DFT results

With r²SCAN, we obtain for substitutional hafnium on the vanadium site (site 1 of 2) in monoclinic VInO$_4$ in C2/m (on 1 of 4 sublattice sites) (remark: doubtful: it relaxed to a cell whose proportions differ from the given one's by over 8%) an energy of substitution of 0.1 eV.
Calculations on substitutional manganese on the nickel site in Sn$_4$AgNi$_2$ in R$\bar{3}$m (on 1 of 8 sublattice sites) with r²SCAN yield a density of electronic states g(E) within roughly 0.4 eV on either side of the Fermi level of 0.372 states/eV per atom, a degree of spin polarisation around E$_F$ of -4.48 %, a net μ$_{spin}$ per cell of 2.869 Bohr magnetons and a maximum local spin moment of 3.364 Bohr magnetons.
Calculations on OsK$_4$O$_6$ in R$\bar{3}$c with r2SCAN+SOC yield a r²SCAN bandgap including SOC of 1.72 eV.
Calculations on the (1 1 0) facet of TaH in Cccm (a half-occupied layer of TaH$_2$ termination above Ta) with r²SCAN yield a work function of 4.1 eV.
With r²SCAN, we obtain for Ba3ZnIr2O9 in P63/mmc a net magnetization of 0.0 Bohr magnetons per atom.
Calculations on Nb$_2$TaSi$_3$C$_6$ in P3m1 with HSE (remark: doubtful: it includes the strain energy of another functional's geometry) yield a ΔE$_f$ of 0.0 eV atom⁻¹.
With r2SCAN+rVV10, we obtain for Cu$_3$Sr$_2$ in P$\bar{3}$m1 an average Sr Bader charge of 0.82 e and an average Cu Bader charge of -0.55 e.
With r2SCAN and r2SCAN+rVV10, we obtain for VLiCs$_2$S$_4$ in Fddd a low-frequency dielectric constant of 6.
Calculations on Cd3S2Se in P63mc with HSE yield a computed bandgap of 1.8 eV.
With r2SCAN+rVV10, we obtain for BiPdLa in P6$_3$/mmc an opaque-surface solar absorptance α$_{sol}$ of 50 %, a luminous transmittance T$_{lum}$ for a 10 nm thin film of 28 %, a width of the hyperbolic region of 0.00 eV and an average interband dielectric loss factor ε″ over the 800–2500 nm band of 15.
Calculations on SnNiHo in Pnma with r²SCAN yield an abs. cross section per particle volume (small sphere in water, 400–700 nm) of 16 μm²/μm³ and an abs. cross section per particle volume (small sphere in water, 700–1350 nm) of 6.8 μm²/μm³.
With r2SCAN with HSE06 band edges, we obtain for largely disordered NbTl on a-ZrO$_2$, with 2 O/nm² at the interface (remark: a learned potential made the glass; doubtful) a Schottky barrier height for holes of 3.952 eV.